When CoTiV4O12 (space group C2, no. 5) is calculated with r2SCAN+U, the distance to the convex hull is 59 meV/atom and the mass per unit volume is 3.43 g/cc. When NaErO2 (space group C2/c, no. 15) is calculated with r²SCAN (remark: 4f levels left out), the distance to the convex hull is 0.0 meV/atom and the mass per unit volume is 7.03 g/cc. We ran r²SCAN on CsBaRhF6 (space group F-43m, no. 216) and found that its distance to the convex hull is 29 meV/atom, its atomization energy per atom is 4.41 eV per atom and its mass per unit volume is 5.36 g/cc. We ran r²SCAN on RbK2YV2O8 (space group P-3m1, no. 164) and found that its distance to the convex hull is 0.0 meV/atom, its atomization energy per atom is 5.57 eV per atom and its mass per unit volume is 3.44 g/cc. When RbTlMnSe2 (space group C2/m, no. 12) is calculated with r2SCAN+rVV10, the distance to the convex hull is 40 meV/atom, the atomization energy per atom is 3.36 eV per atom, the mass per unit volume is 5.34 g/cc and the spin-orbit-corrected formation energy per atom is -0.931 eV per atom. We ran r2SCAN+U on Li4GdUO6 (space group C2, no. 5) and found that its distance to the convex hull is 87 meV/atom and its mass per unit volume is 6.16 g/cc. When GeSb (germanium antimonide) (space group C2/m, no. 12) is calculated with r2SCAN+rVV10, the distance to the convex hull is 53 meV/atom, the atomization energy per atom is 3.38 eV per atom, the mass per unit volume is 5.73 g/cc and the spin-orbit-corrected formation energy per atom is 0.055 eV per atom. We ran r2SCAN+U on SrIn2UBr8 (space group P-1, no. 2) and found that its distance to the convex hull is 69 meV/atom and its mass per unit volume is 4.24 g/cc. When CsRb2PuCl5 (space group Immm, no. 71) is calculated with r2SCAN+U, the distance to the convex hull is 34 meV/atom and the mass per unit volume is 3.54 g/cc. When K4YNp3O12 (space group Im-3m, no. 229) is calculated with r²SCAN, the distance to the convex hull is 8 meV/atom, the atomization energy per atom is 5.72 eV per atom, the mass per unit volume is 6.15 g/cc and the spin-orbit-corrected formation energy per atom is -3.027 eV per atom. We ran r²SCAN on Cs6PbF8 (space group R-3, no. 148) and found that its distance to the convex hull is 36 meV/atom, its atomization energy per atom is 3.70 eV per atom, its mass per unit volume is 5.09 g/cc and its spin-orbit-corrected formation energy per atom is -2.748 eV per atom. We ran r2SCAN+rVV10 on Zn(H2SO4)2(HSO4)2 (space group P21/c) and found that its distance to the convex hull is 0.0 meV/atom, its atomization energy per atom is 4.05 eV per atom and its mass per unit volume is 2.67 g/cc.